With r²SCAN+U, we obtain for Mn3(AsO4)2 (space group P21/c) a ΔE_hull of 10 meV atom⁻¹ and a crystallographic density D_x of 4.29 g/cm^3.
Calculations on BaHoFe4O7 (space group P1) with r²SCAN+U (remark: 4f levels left out) yield a ΔE_hull of 47 meV atom⁻¹, a crystallographic density D_x of 5.90 g/cm^3 and a total magnetization excluding 4f moments of 1 μB per formula unit.
With r²SCAN+U, we obtain for MnV2O5 (space group Cmcm) a ΔE_hull of 24 meV atom⁻¹ and a crystallographic density D_x of 4.30 g/cm^3.
Calculations on GeSiSe3 (space group C2/m) with r²SCAN+rVV10 yield a ΔE_hull of 63 meV atom⁻¹, a cohesive energy of 3.73 eV atom⁻¹ and a crystallographic density D_x of 4.45 g/cm^3.